Calculated properties

Task: estimate the r2SCAN-L result for NPSc2 (#123).
Answer: unit-cell volume (Z = 1) 60.69 Å³

Task: estimate the r2SCAN+rVV10 result for AuF6Rb (#148).
Answer: cell volume V (hexagonal axes) 358.5 Å³ and number of formula units Z 3

Q: What does r2SCAN give for AgGa2Sc (#225)?
A: The conventional cell volume is 281.6 Å³, the number of formula units Z is 4 and the volume per atom is 17.60 Å³.

Task: estimate the PET-MAD-S 1.6 (machine-learned potential) result for columbite O2Ti.
Answer: unit-cell volume 122.7 Å³ and number of formula units Z 4

Task: estimate the r2SCAN result for CuSbSc (#156).
Answer: unit-cell volume 175.0 Å³ and number of formula units Z 3

Task: estimate the LDA result for Ga3N2Sb (#119).
Answer: cell volume (Z = 2) 189.3 Å³

Task: estimate the r2SCAN+D3(BJ) result for CuGeSr (#109).
Answer: volume of the conventional unit cell (12 atoms) 269.3 Å³

Q: What does PBEsol give for Al3GaGe4Mn4 (#107)?
A: The cell volume V is 345.3 Å³, the number of formula units Z is 2 and the volume per atom is 14.39 Å³.

Q: What does PBE+D3(BJ) give for Mo3Se4Te4Ti (#156)?
A: The unit-cell volume is 264.5 Å³ and the number of formula units Z is 1.

Q: What does r2SCAN give for Ca2H7Y (#156)?
A: The volume of the conventional unit cell is 112.6 Å³, the number of atoms in the cell is 10 and the volume per atom is 11.26 Å³.

Task: estimate the MS0 result for O4ScV (#63).
Answer: unit cell volume (Z = 4) 318.1 Å³

Task: estimate the PET-OMat-S (machine-learned potential) result for O4TaV (#113).
Answer: unit cell volume 138.3 Å³ and number of atoms in the cell 12